DFT results

Calculations on PdPt intermetallic (Pmmn) with r2SCAN meta-GGA yield an ε2^inter(0.5 eV) of 141, an ε2^inter(0.75 eV) of 66, an ε2^inter(1 eV) of 47, an ε2^inter(1.25 eV) of 36, an ε2^inter(1.5 eV) of 30 and an ε2^inter(2 eV) of 20.

Calculations on LuNiBC (P4/nmm) with r2SCAN meta-GGA yield an ε2^inter(0.5 eV) of 14, an ε2^inter(0.75 eV) of 22, an ε2^inter(1 eV) of 20, an ε2^inter(1.25 eV) of 23, an ε2^inter(1.5 eV) of 23 and an ε2^inter(2 eV) of 21.

Calculations on Ca3AgIn intermetallic (Cmcm) with r2SCAN meta-GGA yield an ε2^inter(3 eV) of 5.5 and an ε2^inter(5 eV) of 3.7.

With r2SCAN meta-GGA, we obtain for Zn3PtIrRhY3 (P-6) an ε2^inter(0.5 eV) of 82, an ε2^inter(0.75 eV) of 51, an ε2^inter(1 eV) of 31, an ε2^inter(1.25 eV) of 33, an ε2^inter(1.5 eV) of 32 and an ε2^inter(2 eV) of 16.

Calculations on Ag2Zn9Al intermetallic (P4/mmm) with r2SCAN meta-GGA yield an ε2^inter(3 eV) of 9.1 and an ε2^inter(5 eV) of 2.1.

Calculations on CaMg3Ga2 intermetallic (Immm) with r2SCAN meta-GGA yield an ε2^inter(3 eV) of 13 and an ε2^inter(5 eV) of 3.3.

With r2SCAN meta-GGA, we obtain for Ag3Zn2 (Immm) an ε2^inter(0.5 eV) of 45, an ε2^inter(0.75 eV) of 31, an ε2^inter(1 eV) of 14, an ε2^inter(1.25 eV) of 6.5, an ε2^inter(1.5 eV) of 4.6 and an ε2^inter(2 eV) of 5.7.

Calculations on Ni2Si (Pnma) with r2SCAN meta-GGA yield an ε2^inter(3 eV) of 9.9 and an ε2^inter(5 eV) of 8.4.

With r2SCAN meta-GGA, we obtain for the tantalum phosphide Ta2P5 (Pnma) an ε2^inter(3 eV) of 16 and an ε2^inter(5 eV) of 19.

With r2SCAN meta-GGA, we obtain for La2CuAu3Zn4 intermetallic (P-4m2) an ε2^inter(0.5 eV) of 106, an ε2^inter(0.75 eV) of 62, an ε2^inter(1 eV) of 38, an ε2^inter(1.25 eV) of 25, an ε2^inter(1.5 eV) of 19 and an ε2^inter(2 eV) of 11.

With r2SCAN meta-GGA, we obtain for the manganese iridium silicide Mn2IrSi (I-4m2) an ε2^inter(3 eV) of 20 and an ε2^inter(5 eV) of 11.

With r2SCAN meta-GGA, we obtain for the ruthenium zinc silicide Ru6ZnSi5 (Immm) an ε2^inter(3 eV) of 16 and an ε2^inter(5 eV) of 8.2.

Calculations on Sc3ZrRu2 intermetallic (P4/mmm) with r2SCAN meta-GGA yield an ε2^inter(3 eV) of 13 and an ε2^inter(5 eV) of 11.

Calculations on the silver tin selenide AgSnSe2 (R-3m) with r2SCAN meta-GGA yield an ε2^inter(0.5 eV) of 0.00, an ε2^inter(0.75 eV) of 0.09, an ε2^inter(1 eV) of 0.60, an ε2^inter(1.25 eV) of 1.6, an ε2^inter(1.5 eV) of 3.9 and an ε2^inter(2 eV) of 20.

With r2SCAN meta-GGA, we obtain for the hafnium copper silicide Hf3Cu4Si4 (Immm) an ε2^inter(3 eV) of 19 and an ε2^inter(5 eV) of 11.

With r2SCAN meta-GGA, we obtain for LaAgZnGa2 (I-4m2) an ε2^inter(3 eV) of 11 and an ε2^inter(5 eV) of 9.3.

With r2SCAN meta-GGA, we obtain for the strontium iridium zinc germanide Sr2Ir4ZnGe3 (P-4m2) an ε2^inter(3 eV) of 10 and an ε2^inter(5 eV) of 5.2.

With r2SCAN meta-GGA, we obtain for W3Ga intermetallic (Pm-3n) an ε2^inter(0.5 eV) of 40, an ε2^inter(0.75 eV) of 49, an ε2^inter(1 eV) of 27, an ε2^inter(1.25 eV) of 21, an ε2^inter(1.5 eV) of 29 and an ε2^inter(2 eV) of 30.

Calculations on the scandium iron nickel phosphide ScFeNiP2 (I-4m2) with r2SCAN meta-GGA yield an ε2^inter(0.5 eV) of 29, an ε2^inter(0.75 eV) of 26, an ε2^inter(1 eV) of 25, an ε2^inter(1.25 eV) of 26, an ε2^inter(1.5 eV) of 22 and an ε2^inter(2 eV) of 16.

With r2SCAN meta-GGA, we obtain for Ba3Ag9Ga2 (Immm) an ε2^inter(0.5 eV) of 84, an ε2^inter(0.75 eV) of 59, an ε2^inter(1 eV) of 35, an ε2^inter(1.25 eV) of 29, an ε2^inter(1.5 eV) of 21 and an ε2^inter(2 eV) of 13.

With r2SCAN meta-GGA, we obtain for the silver selenide AgSe2 (Pa-3) an ε2^inter(0.5 eV) of 20, an ε2^inter(0.75 eV) of 12, an ε2^inter(1 eV) of 7.8, an ε2^inter(1.25 eV) of 3.9, an ε2^inter(1.5 eV) of 2.4 and an ε2^inter(2 eV) of 2.1.

Calculations on L12 YPd3 (Pm-3m) with r2SCAN meta-GGA yield an ε2^inter(0.5 eV) of 0.44, an ε2^inter(0.75 eV) of 0.60, an ε2^inter(1 eV) of 1.5, an ε2^inter(1.25 eV) of 15, an ε2^inter(1.5 eV) of 7.7 and an ε2^inter(2 eV) of 12.

With r2SCAN meta-GGA, we obtain for La2PdAu3Al4 intermetallic (P-4m2) an ε2^inter(0.5 eV) of 78, an ε2^inter(0.75 eV) of 42, an ε2^inter(1 eV) of 35, an ε2^inter(1.25 eV) of 26, an ε2^inter(1.5 eV) of 17 and an ε2^inter(2 eV) of 12.

With r2SCAN meta-GGA, we obtain for Ca3Ag8Bi intermetallic (R3m) an ε2^inter(3 eV) of 7.1 and an ε2^inter(5 eV) of 4.0.